We ran GGA-PBEsol on AlB2-type CrB2 in P6/mmm, hexagonal (remark: other calculations of this phase find no net moment) and found that its net magnetic moment per formula unit is 0.57 μB.
When tetragonal CaMnSb2 in P4/nmm, tetragonal is calculated with GGA-PBEsol (remark: not the ground state), the net moment is 3.09 μB per formula unit.
We ran r²SCAN on Ca2Mg9Rh4 in I4/mmm and found that its magnetic moment is 0.00 μB per formula unit.
We ran r²SCAN on V4MoO13 in Pm and found that its total spin moment is 0.00 μB/formula unit.
We ran r²SCAN on tetragonal TiSnO4 in I-4m2, tetragonal and found that its magnetic moment is 0.00 μB/formula unit.
When tetragonal Ti3Fe4 in I4/mmm, tetragonal is calculated with GAM (remark: doubtful; another spin order may be lower), the magnetic moment is 8.01 μB per formula unit.
When CrB-type ZrAl in Cmcm is calculated with r²SCAN, the magnetic moment is 0.00 μB/formula unit.
We ran r2SCAN+rVV10 on Rb2KGdI6 in C2 (remark: the magnetic order is undecided) and found that its total spin moment is 7.0 μB/formula unit.
When trigonal Sc6Ta3C8 in P-31m, trigonal is calculated with r²SCAN (remark: the magnetic order is undecided), the net magnetic moment is 0.90 μB/formula unit.
We ran r²SCAN on monoclinic CdSn9Sb2O24 in P2, monoclinic and found that its total magnetic moment per formula unit is 0.00 μB.
When MgCoO2 in Pmc21 is calculated with r2SCAN0, the magnetic moment is 0.00 μB per formula unit.
We ran r²SCAN on tetragonal LiLuF4 in P4/nbm, tetragonal and found that its total spin moment is 0.00 μB/formula unit.
When hexagonal MnFeGa in P63/mmc, hexagonal is calculated with r²SCAN, the total spin moment is 5.87 μB per formula unit.
We ran GGA-PBEsol on cubic CaMgIn6 in Fm-3m, cubic and found that its total spin moment is 0.00 μB/formula unit.
We ran r²SCAN on orthorhombic Sc5As2P2 in Cmce, orthorhombic and found that its net magnetic moment is 2.05 μB/formula unit.
We ran GGA-PBE on AgBrCl4 in Pccm and found that its total spin moment per formula unit is 0.00 μB.
We ran rev-vdW-DF2 on rhombohedral (HF)3(NF3) in R3, rhombohedral and found that its total magnetic moment is 0.00 μB/formula unit.
We ran DFT-LDA on rhombohedral Li2Ni3F8 in R-3m, rhombohedral and found that its magnetic moment per formula unit is 6.00 μB.
When LiTiP2O7 in P21 is calculated with r2SCAN+U, the total magnetic moment is 1.00 μB/formula unit.
When tetragonal Fe3Co5 in I4/mmm, tetragonal is calculated with HSE (remark: another spin order may be lower), the magnetic moment per formula unit is 18.31 μB.
When triclinic Ba3Sr6Pd in P-1, triclinic is calculated with r²SCAN, the magnetic moment per formula unit is 0.3 μB.
When orthorhombic LiTlPaS3 in Cmcm, orthorhombic is calculated with r²SCAN, the magnetic moment is 0.00 μB/formula unit.
We ran HISS on hexagonal TiCr2AlC2 in P63/mmc, hexagonal (remark: other calculations of this phase find no net moment) and found that its total spin moment is 4.68 μB/formula unit.
We ran r²SCAN on LuHfOsB2 in P4/mbm and found that its magnetic moment per formula unit is 0.00 μB.
We ran GGA-PBEsol on hexagonal Mn3Fe3Ge2 in P-6m2, hexagonal and found that its total magnetic moment is 10.20 μB/formula unit.
When orthorhombic AgAlSeS in Pmm2, orthorhombic is calculated with r2SCAN+rVV10, the magnetic moment is 0.00 μB/formula unit.
When trigonal YCdIn in P-3m1, trigonal is calculated with r²SCAN, the net magnetic moment is 0.00 μB/formula unit.
We ran r2SCAN+rVV10 on monoclinic Te6ICl2 in Cm, monoclinic and found that its total spin moment is 0.00 μB/formula unit.
We ran HSE on CuMg2AlSe4 in I-42m and found that its total magnetic moment is 0.00 μB/formula unit.
When tetragonal CrRu2Ni9 in P4/mmm, tetragonal is calculated with OFR2 (remark: another spin order may be lower), the net magnetic moment is 11.00 μB/formula unit.
When rhombohedral BaBiPdNbO6 in R3, rhombohedral is calculated with HSE, the magnetic moment per formula unit is 0.00 μB.
When tetragonal GaCrWO6 in P42nm, tetragonal is calculated with r2SCAN+U, the magnetic moment is 0.00 μB/formula unit.